DFT results

* Sc$_2$ZrBC$_3$ (P4/mmm), spin-orbit: if heavy: anisotropic Eliashberg theory in r2SCAN r2SCAN superconducting critical temperature from the anisotropic Eliashberg equations with any spin–orbit coupling (SOC) correction applied 0.0 K
* Li$_2$BC$_{11}$ (Pmm2), spin-orbit: if heavy: anisotropic Eliashberg theory in r2SCAN r2SCAN superconducting critical temperature from the anisotropic Eliashberg equations with any spin–orbit coupling (SOC) correction applied 0.0 K